WC run on tetragonal ordered Sc0.5Al0.5N (P4/mmm) finished: unit-cell volume = 39.87 Å³, number of atoms in the cell = 4
r2SCAN+rVV10 run on cubic perovskite NiCaH3 finished: unit-cell volume = 42.45 Å³, number of formula units Z = 1
r²SCAN run on tetragonal In3CdBa (I-4m2) finished: unit-cell volume = 294.6 Å³, number of formula units Z = 2
r2SCAN+rVV10 run on monoclinic Al2Na2TeS3 (C2) finished: unit-cell volume = 391.5 Å³, number of formula units Z = 2
r²SCAN run on orthorhombic In2RuY (Cmcm) finished: unit-cell volume = 348.0 Å³, number of atoms in the cell = 16
r²SCAN run on cubic ZnCu2Zr (Fm-3m) finished: unit-cell volume (Z = 4) = 233.8 Å³
MACE-MPA-0 (machine-learned potential) run on monoclinic SnNiCuAg (P21/m) finished: unit-cell volume (Z = 2) = 124.1 Å³
PET-MAD-S 1.6 (machine-learned potential) run on monoclinic AlGaO3 (C2/m) finished: unit-cell volume (20 atoms) = 200.2 Å³
HSE06 run on orthorhombic GaIn3P3As (Amm2) finished: unit-cell volume = 399.7 Å³, number of formula units Z = 2
GGA-PBE run on monoclinic Cu2CdCa3O6 (P2/m) finished: unit-cell volume (Z = 1) = 155.2 Å³, volume per atom = 12.94 Å³
r2SCAN+D4 run on orthorhombic CuCa (Cmcm) finished: unit-cell volume = 186.5 Å³, number of atoms in the cell = 8
optB88-vdW run on δ-niobium nitride finished: unit-cell volume (Z = 4) = 87.35 Å³, volume per atom = 10.92 Å³
r²SCAN run on tetragonal Sn4PdNiRu2Ta4 (I-4) finished: unit-cell volume (Z = 2) = 460.6 Å³
r2SCAN+rVV10 run on tetragonal Y2Sr2CP2 (P4/nmm) finished: unit-cell volume (Z = 4) = 793.8 Å³
r²SCAN run on LaAu2 (Imma) finished: unit-cell volume = 289.8 Å³, number of atoms in the cell = 12
GGA-PBEsol run on In4GaScP6 (Pmm2) finished: unit-cell volume = 293.9 Å³, number of atoms in the cell = 12, volume per atom = 24.49 Å³